Calculated properties

orthorhombic CNTa2 (space group Cmc2_1, no. 36) was studied in PET-OMat-S (machine-learned potential), where its unit cell volume (Z = 4) equals 179.7 Å³ and its volume per atom equals 11.23 Å³.
monoclinic Mg8Ru (space group C2/m, no. 12) was studied in r²SCAN, where its unit cell volume (Z = 2) equals 357.8 Å³.
Within PET-MAD-S 1.6 (machine-learned potential), GeTa2C2Sn (space group I-4m2) (remark: doubtful: it relaxed to a cell whose proportions differ from the given one's by over 8%) is found to have a unit cell volume of 213.2 Å³, a number of atoms in the cell of 12 and a volume per atom of 17.77 Å³.
cubic Ga2MnNi (space group Fm-3m, no. 225) was studied in LDA, where its unit cell volume (16 atoms) equals 184.5 Å³ and its volume per atom equals 11.53 Å³.
hexagonal CrMg4O7Sc (space group P6_3/mmc, no. 194) was studied in PBE+U, where its unit cell volume equals 311.2 Å³ and its number of atoms in the cell equals 26.
Within r²SCAN, tetragonal KMg2NaP2 (space group P4mm, no. 99) is found to have a unit cell volume of 139.3 Å³ and a number of formula units Z of 1.
Within r²SCAN, tetragonal HPaRh2Ru (space group P4/mmm, no. 123) is found to have a unit cell volume (5 atoms) of 67.10 Å³.
Within PBE, monoclinic AlGaInN3 (space group Cm, no. 8) is found to have a unit cell volume (Z = 4) of 308.7 Å³.